* Zr$_2$Cu/gallium arsenide (110) interface: r2SCAN interface energy per unit area -0.58 J/m^2
* Cu$_2$ZnSnSe$_3$Te (Cm, monoclinic), (001) biaxial strain, ε = +1.2%: PET-MAD-S 1.6 (machine-learned potential) lowest zone-center optical phonon frequency (negative if imaginary) 60.00 cm^-1
* Ba4ZnAg2Al (Cm): r2SCAN density ρ 4.896 g/cm³, mean NN distance 3.036 angstrom, lattice parameter a 9.620 angstrom, b lattice parameter 10.32 angstrom, c 12.65 angstrom, angle between the a and c axes of the conventional cell 112.3 °
* Y$_2$Cu$_4$ZnGe$_3$ (P$\bar{4}$m2, tetragonal): r2SCAN yttrium 4d density of states at the Fermi energy per eV per yttrium atom 0.56, copper 3d density of states at the Fermi energy per eV per copper atom 0.11, zinc 3d density of states at the Fermi energy per eV per zinc atom 0.009, germanium 4s density of states at the Fermi energy per eV per germanium atom 0.020, germanium 4p density of states at the Fermi energy per eV per germanium atom 0.31
* (1 1 0)-oriented B2 MgAu surface (Pm$\bar{3}$m, cubic), terminated by MgAu over MgAu: r2SCAN outward relaxation of surface Mg atoms relative to the slab center 0.01 angstrom, outward relaxation of surface Au atoms relative to the slab center -0.11 angstrom
* body-centered cubic niobium (100)/orthorhombic ScAlN$_2$ (010) [wurtzite (10-10)] junction: r²SCAN+rVV10 (remark: this method failed a lab check: work of separation) separation work 2.59 J/m^2
* MnNi$_2$PdN (P4/mmm, tetragonal): r2SCAN Mn-site V$_{zz}$ -6.64 ×10²¹ V/m², electric field gradient asymmetry η at the manganese nucleus 0.00, magnitude of the Mn quadrupole coupling constant 53.0 MHz, Mn NQR frequency ν$_{NQR}$ (highest line) 15.9 MHz, Ni-site V$_{zz}$ 2.94 ×10²¹ V/m², electric field gradient asymmetry η at the nickel nucleus 0.53
* Sr$_2$Ca$_2$CuCo$_3$O$_{12}$ (Pm, monoclinic): HSE06 computed energy gap for one spin direction 0.90 eV
* AcOBr (P4/nmm, tetragonal): r2SCAN dimensionless Fröhlich coupling strength for electrons 2.45, binding energy of the electron polaron 92 meV, electron effective mass including polaronic renormalisation 0.83 mₑ, hole Fröhlich coupling constant 3.73, hole polaron binding energy 144 meV, polaronic hole mass 3.2 mₑ
* Ca$_2$PdO$_4$ (Cmmm, orthorhombic): HSE06 computed band gap 2.87 eV
* YAgZn$_{17}$ (R3m, rhombohedral): r2SCAN plasma frequency ω$_p$ 3.93 eV, r.m.s. Fermi speed 6.08 ×10⁵ m/s, product of electrical resistivity ρ and carrier mean free path λ 21.1 ×10⁻¹⁶ Ω m², lowest plasma frequency ω$_p$ 3.68 eV, Drude plasma energy (maximum over directions) 4.38 eV, ρλ product along the best axis 16.8 ×10⁻¹⁶ Ω m²
* (13$\bar{4}$4)-oriented LiSbS$_2$ surface (R$\bar{3}$, rhombohedral), terminated by 0.333333 Li (out of LiSbS$_2$) over Li$_{0.666667}$SbS$_2$ (out of LiSbS$_2$) and LiSbS$_2$: r2SCAN energy of occupied surface states above the valence band maximum 0.15 eV, isotropic surface stress f (tensile positive) 0.1 N/m
* Sc6Al2N (Fm-3m), (110) surface, ending in half a plane of Sc over Sc2Al2N: r2SCAN outward relaxation of surface Sc atoms relative to the slab center -0.08 angstrom
* Y3ScO6 (R-3), P substituting for O (site 2 of 2), 1 in 24: LDA (remark: doubtful: it includes the strain energy of another functional's geometry) ΔE$_{sub}$ 7.31 eV
* (0 0 1)-oriented ordered MnCoGe$_{0.5}$Si$_{0.5}$ surface (P4mm, tetragonal): RPBE adsorption energy of atomic oxygen at the GGA-RPBE level -0.42 eV, adsorption energy of atomic carbon at the GGA-RPBE level 2.60 eV, difference in energy of adsorption (C minus O) at the GGA-RPBE level 3.02 eV
* Ru4Ag2CuNi5 (Cm), Cm order with 33% unlike pairs: r2SCAN formation energy from the elements 0.38 eV/atom